First-principles data

[r²SCAN+U] monoclinic TaCeRa2O6 (C2/m): magnetization = 0.070 T
[r²SCAN] V6SnGe (Pm-3): magnetization = 0.087 T, electron spin polarisation at εF = -26 %
[r²SCAN] Zr3PtAl3Si2 (P-62m): magnetization = 0.080 T, electron spin polarisation at εF = 0.0 %
[r²SCAN+rVV10] rhombohedral Gd2(C3H2O6)3·6H2O (R32): magnetization = 0.30 T
[r²SCAN+U+rVV10] KVBr4 (P-1): magnetization = 0.13 T
[r²SCAN] orthorhombic Cu2ZrSc (Cmcm): magnetization = 0.083 T, electron spin polarisation at εF = 15 %
[r²SCAN+U] hexagonal RhFe2Ba3O9 (P63mc): magnetization = 0.17 T
[r²SCAN+U] orthorhombic Mg2CuF6 (Cmce): magnetization = 0.12 T
[r²SCAN] Fe5Sn (Cmmm): magnetization = 1.93 T, electron spin polarisation at εF = -52 %
[r²SCAN] tetragonal Ir12CoCr3 (P4/mmm): magnetization = 0.085 T, electron spin polarisation at εF = 30 %
[r²SCAN] cubic Cu3Li4NaF12 (Im-3): magnetization = 0.12 T, electron spin polarisation at εF = 100 %
[r²SCAN+U+rVV10] rhombohedral V2RbCsCl8 (R-3): magnetization = 0.12 T
[r²SCAN] orthorhombic EuTeO3Cl (Pnma): magnetization = 0.57 T
[r²SCAN] triclinic U2Cu2NaS6 (P-1): magnetization = 0.14 T
[r²SCAN] monoclinic TiCr2Se4 (Cm): magnetization = 0.66 T, electron spin polarisation at εF = 100 %
[r²SCAN] monoclinic KO2 (P21/c): magnetization = 0.23 T
[r²SCAN] Ti5Ga4 (P63/mcm): magnetization = 0.20 T, electron spin polarisation at εF = 0.0 %
[r²SCAN] orthorhombic K2Rb2F5 (Cmce): magnetization = 0.067 T, electron spin polarisation at εF = -100 %
[r²SCAN] orthorhombic ZnAu14Cr (Amm2): magnetization = 0.18 T, electron spin polarisation at εF = -19 %
[r²SCAN] tetragonal MgLa4 (I4/mmm): magnetization = 0.043 T, electron spin polarisation at εF = 13 %
[r²SCAN+rVV10] monoclinic U3HgRb2S8 (Cm): magnetization = 0.11 T, electron spin polarisation at εF = 100 %
[r²SCAN] Ti3Pd2Al2 (R-3m): magnetization = 0.42 T, electron spin polarisation at εF = 17 %
[r²SCAN] PuAgZnAs2 (P3m1): magnetization = 0.54 T, electron spin polarisation at εF = 100 %
[r²SCAN] tetragonal Np2K3O5F2 (I4/mmm): magnetization = 0.28 T
[r²SCAN] V5NiPt4 (P4/mmm): magnetization = 0.035 T, electron spin polarisation at εF = 1 %
[r²SCAN] rhombohedral GaCo4Ti3 (R-3m): magnetization = 0.34 T, electron spin polarisation at εF = 100 %
[r²SCAN+U] trigonal NpTlCl6 (P-31c): magnetization = 0.089 T
[r²SCAN] tetragonal PtRuNi2 (I-4m2): magnetization = 0.32 T, electron spin polarisation at εF = 9 %
[r²SCAN] tetragonal IrRhFe6 (P4/mmm): magnetization = 2.21 T, electron spin polarisation at εF = -25 %
[r²SCAN+U] orthorhombic Li2Ti2P3O12 (Pbcn): magnetization = 0.052 T
[r²SCAN] YFe5Al (Pnma): magnetization = 1.32 T, electron spin polarisation at εF = -23 %
[r²SCAN+rVV10] Sr2Sc2Bi2S (I4/mmm): magnetization = 0.080 T, electron spin polarisation at εF = 65 %